First-principles data

Sc5RuGa4 (space group P4/mmm), (001) surface, ending in Ga over Sc, Ga, Sc, Ga and Sc / r2SCAN / work function: 4.07 eV
Heusler UAu2In, (1 0 0) facet, terminated by a half layer of Au, with UIn beneath / r2SCAN / work function: 4.14 eV
MgCo5Ga4 (space group P4/mmm), (110) surface, 8.1 Å film / r2SCAN (remark: doubtful) / work function: 4.51 eV
ZrTiSb (space group I4/mmm), (001) surface / r2SCAN / work function: 3.20 eV
cubic Ni-Ta-Ga compound Ni2TaGa (space group Fm-3m, no. 225), (1 1 0) facet, ISPIN = 1 / r2SCAN / work function: 4.54 eV
orthorhombic Ti-Nb-In compound TiNb4In (space group Cmmm, no. 65), (1 1 0) facet, In-terminated, with Nb beneath / r2SCAN / work function: 4.36 eV
monoclinic Y6CuSe3S2 (space group C2/m, no. 12), (0 1 0) facet, t_film = 17.8 Å / r2SCAN / work function: 2.62 eV
tetragonal BaLuCuFeO5 (space group P4mm, no. 99), (1 0 3) facet, O-terminated, with Cu, a half layer of O and LuO beneath / r²SCAN+U / work function: 4.54 eV
orthorhombic Nd-Au-In compound Nd11Au4In9 (space group Cmmm, no. 65), (2 3 0) facet / r2SCAN / work function: 3.55 eV
hexagonal scandium selenide ScSe (space group P6_3/mmc, no. 194), (20-21) facet / r2SCAN / work function: 3.08 eV
rhombohedral Pd-Au-Bi compound Pd2AuBi4 (space group R-3m, no. 166), (10-11) facet, t_film = 3.9 Å / mBEEF / work function: 4.42 eV
Y2HfP3 (space group I4/mmm), (100) surface, 11.6 Å film / HSE06 / work function: 3.36 eV
Zr2Cu2Si2AsP (space group P4mm), (001) surface, ending in 2 Cu over P / r2SCAN / work function: 4.85 eV
orthorhombic niobium vanadium carbide NbV2C (space group Cmcm, no. 63), (0 2 1) facet / r2SCAN / work function: 4.20 eV
orthorhombic cerium chromium nitride CeCrN2 (space group Pnma, no. 62), (1 1 0) facet / PBEsol / work function: 3.64 eV
tetragonal Ta-Be compound TaBe12 (space group I4/mmm, no. 139), (1 1 0) facet / r2SCAN / work function: 4.84 eV